Simulation summary

Q: What does r²SCAN give for Ti3Au2NiGaAl2 (Amm2)?
A: The volume of the unit cell (18 atoms) is 280.2 Å³ and the volume per atom is 15.57 Å³.

Task: estimate the r²SCAN result for Zr5Zn39 (C2/m).
Answer: conventional cell volume (88 atoms) 1321 Å³ and volume per atom 15.01 Å³

Q: What does r²SCAN+U+rVV10 give for Sn2VO6 (Pbcn)?
A: The volume of the conventional unit cell is 398.2 Å³ and the number of atoms in the cell is 36.

Task: estimate the rev-vdW-DF2 result for Rb4Ge(P2S6)2 (C2/c).
Answer: cell volume V (84 atoms) 2260 Å³ and volume per atom 26.90 Å³

Task: estimate the HSE result for CuAlGeS4 (I-4).
Answer: unit cell volume (Z = 2) 291.1 Å³

Q: What does r²SCAN give for SrLaIn4 (Imm2)?
A: The unit cell volume is 349.6 Å³ and the number of formula units Z is 2.

Q: What does LDA give for Rb2Mg2H4ClF (I4/mmm)?
A: The unit-cell volume (Z = 2) is 300.5 Å³.

Q: What does r²SCAN give for ThW2 (Fd-3m)?
A: The cell volume V (Z = 8) is 503.0 Å³.

Q: What does r²SCAN0 give for NaCl-type YSb?
A: The unit cell volume (8 atoms) is 238.4 Å³.

Task: estimate the r²SCAN result for Tl2BaS2 (R-3m).
Answer: volume of the conventional unit cell (hexagonal axes, 15 atoms) 481.1 Å³ and volume per atom 32.07 Å³

Q: What does LDA give for Ag5IO6 (R-3c)?
A: The unit cell volume (hexagonal axes) is 920.9 Å³, the number of formula units Z is 6 and the volume per atom is 12.79 Å³.

Task: estimate the r²SCAN result for Os2TaAl (Fm-3m).
Answer: cell volume (16 atoms) 237.0 Å³

Q: What does r²SCAN+D3(BJ) give for Y2Au (Pnma)?
A: The conventional cell volume is 311.4 Å³ and the number of formula units Z is 4.

Q: What does r²SCAN+rVV10 give for Cs2SrAu2Bi2 (I41/amd)?
A: The unit-cell volume is 1087 Å³ and the number of formula units Z is 4.

Task: estimate the LDA result for TaPd (P4/nmm).
Answer: conventional cell volume 63.00 Å³ and number of formula units Z 2

Task: estimate the GGA-PBE result for InAlPSb (P3m1).
Answer: volume of the unit cell (4 atoms) 111.8 Å³ and volume per atom 27.95 Å³